DFT results

At the DFT (r2SCAN) level, NiInNbS3 (#63) shows a bulk elastic modulus of 47 GPa.
According to DFT (r2SCAN), Y2Co2Sn (#65) has a Vzz(Sn) of -12.9 ×10²¹ V/m² and a tin electric field gradient (EFG) asymmetry parameter of 0.38.
At the DFT (r2SCAN) level, a neutral missing Y atom (next to 3 Al, 1 Ga and 7 Y) in Y8GaAl2 (#2) (33-atom cell, from the pure elements) shows a defect formation enthalpy ΔHf of 1.29 eV.
According to HISS, LaBi2O4Cl (#123) (+1% biaxial strain in the (001) plane) has an effective mass of electrons of 0.31 m0.
At the r2SCAN with HSE06 band edges level, a missing C atom in 2H-SiC (#186) shows a zero-phonon energy for hole capture at a centre of charge +1 of 1.66 eV, an E_rel (h⁺ capture at q = +1) of 0.48 eV, an average vibrational quantum for hole capture by a center of charge +1 of 67 meV, a lower bound on the electron–phonon coupling strength (Huang–Rhys S) for hole capture at defect charge +1 of 7.1, a ΔEb (classical, nonradiative hole capture, q = +1) of 0.73 eV and a peak emission energy Eem for hole capture at charge +1 (if radiative) of 1.18 eV.
At the hybrid DFT (HSE06) level, GdCrSO6 (#163) shows a calculated Eg of 4.61 eV.
At the r2SCAN+rVV10, for the best-conducting or the mean polarisation level, Ni3GeS (#26) (remark: above a zero of ε1 at 1.36 eV that is too damped to count) shows a first plasmon energy Ep (best-conducting or mean polarisation) of 20.08 eV.
At the DFT (r2SCAN) level, Cd5AuAg2 (Immm) (remark: doubtful: two programs disagree under PBEsol) shows a V/N of 19.2 A^3/atom.